First-principles data

r²SCAN+rVV10 and r²SCAN gives KPrSiSe4 (P21) (remark: signs depend on the cell's orientation) a piezoelectric constant e14 of 0.00 C/m², a piezoelectric constant e16 of -0.04 C/m², a piezoelectric constant e21 of 0.11 C/m², a piezoelectric constant e22 of 0.54 C/m², a piezoelectric constant e23 of -0.07 C/m² and a piezoelectric constant e25 of -0.01 C/m².